Computed values

[derived from AFQMC on cohesion (with the RPA's size correction)] spinel cadmium aluminum oxide: correlation component E_coh^corr of the cohesive energy = 1.85 eV per atom